Calculated properties

BaCaSi in Pnma, (100)-oriented surface, 8.4 Å film by DFT (PBEsol) -> surface energy σ 0.90 J/m^2
LiNiNpS3 in P2_1/m, 237Np Mössbauer parameters by r2SCAN meta-GGA -> δ(Np) relative to NpAl2 10 mm/s